Calculated properties

| Compound | Symmetry | Method | Remark | Result |
|---|---|---|---|---|
| Sr/InGaP2(110) Schottky contact | - | r2SCAN with HSE06 band edges | this method failed a lab check: a barrier's change between two contacts on one III–V crystal; this method failed a lab check: a barrier's change between two nitrides or other such compounds on Si or Ge | hole barrier 0.99 eV |
| YNiRh2B | P4/mmm | r²SCAN | - | shear modulus 82.4 GPa; Young's modulus 215 GPa; Poisson ratio 0.31; density 8.71 g/cm³; hydrostatic bulk modulus 186 GPa; universal anisotropy index 0.37 |